{"formula": "Zn₂SiO₄-V", "sg": "Imma", "case": "at 600 kelvin", "xc": "DFT-r2SCAN", "frequency below which heat is carried (50%) [cm-1]": 67, "frequency below which heat is carried (90%) [cm-1]": 318}
{"formula": "monoclinic Al2 S2 Se1", "sg": "C2/m", "case": "at 300 kelvin", "xc": "r2SCAN+rVV10", "frequency below which heat is carried (50%) [cm-1]": 83, "frequency below which heat is carried (90%) [cm-1]": 190}
{"formula": "YScO3", "sg": "R-3", "case": "at 300 K", "xc": "DFT-r2SCAN", "frequency below which heat is carried (50%) [cm-1]": 69, "frequency below which heat is carried (90%) [cm-1]": 207}
{"formula": "AgGa(SeO4)2", "sg": "C2/m", "case": "at 300 K", "xc": "DFT-r2SCAN", "frequency below which heat is carried (90%) [cm-1]": 319}
{"formula": "triclinic In1 Se3", "sg": "P1", "case": "at 600 kelvin", "xc": "r2SCAN+rVV10", "frequency below which heat is carried (50%) [cm-1]": 26, "frequency below which heat is carried (90%) [cm-1]": 72}
{"formula": "Cs4Au2BiSb", "sg": "Amm2", "case": "at 300 K", "xc": "r2SCAN+rVV10", "frequency below which heat is carried (50%) [cm-1]": 17, "frequency below which heat is carried (90%) [cm-1]": 59}
{"formula": "hexagonal C1 K1 O5 Pu1", "sg": "P6₃/mmc", "case": "at 300 kelvin", "xc": "DFT-r2SCAN", "frequency below which heat is carried (50%) [cm-1]": 59}
{"formula": "monoclinic Ba5 Cr1 N5", "sg": "C2/m", "case": "at 300 kelvin", "xc": "r2SCAN+rVV10", "frequency below which heat is carried (50%) [cm-1]": 30, "frequency below which heat is carried (90%) [cm-1]": 73}
{"formula": "monoclinic Mn1 O4 W1", "sg": "P2/c", "case": "at 600 kelvin", "xc": "r2SCAN+U", "frequency below which heat is carried (50%) [cm-1]": 70, "frequency below which heat is carried (90%) [cm-1]": 399}
{"formula": "sillimanite (Al2SiO5)", "sg": "Pnma", "case": "at 600 K", "xc": "DFT-r2SCAN", "frequency below which heat is carried (50%) [cm-1]": 116, "frequency below which heat is carried (90%) [cm-1]": 389}
{"formula": "tetragonal Ba2 Hf1 O2 S2", "sg": "I4/mmm", "case": "at 300 kelvin", "xc": "DFT-r2SCAN", "frequency below which heat is carried (50%) [cm-1]": 78, "frequency below which heat is carried (90%) [cm-1]": 271}
{"formula": "monoclinic F7 Sn1 Y1", "sg": "P2₁/c", "case": "at 300 kelvin", "xc": "DFT-r2SCAN", "frequency below which heat is carried (50%) [cm-1]": 44, "frequency below which heat is carried (90%) [cm-1]": 159}
{"formula": "trigonal Bi1 O6 Pd1 Sb1", "sg": "P312", "case": "at 600 kelvin", "xc": "DFT-r2SCAN", "frequency below which heat is carried (50%) [cm-1]": 67, "frequency below which heat is carried (90%) [cm-1]": 258}
{"formula": "rhombohedral ordered SrSe₀.₇₅S₀.₂₅", "sg": "R3̄m", "case": "at 300 kelvin", "xc": "r2SCAN+rVV10", "frequency below which heat is carried (50%) [cm-1]": 69, "frequency below which heat is carried (90%) [cm-1]": 118}
{"formula": "CoP2", "sg": "P21/c", "case": "at 600 K", "xc": "DFT-r2SCAN", "frequency below which heat is carried (50%) [cm-1]": 153, "frequency below which heat is carried (90%) [cm-1]": 264}
{"formula": "hexagonal Cu1 Nd3 S7 Si1", "sg": "P6₃", "case": "at 300 kelvin", "xc": "DFT-r2SCAN", "frequency below which heat is carried (50%) [cm-1]": 42, "frequency below which heat is carried (90%) [cm-1]": 98}